{"formula": "ordered In0.5Ga0.5P", "sg": "Pmc2_1", "xc": "PBE+D3", "cell volume V (8 atoms) [Å³]": 185.7}
{"formula": "PbV2O6", "sg": "C2/m", "xc": "LDA+U", "remark": "doubtful: it relaxed to a cell whose proportions differ from the given one's by over 8%", "cell volume V [Å³]": 255.6, "number of atoms in the cell": 18}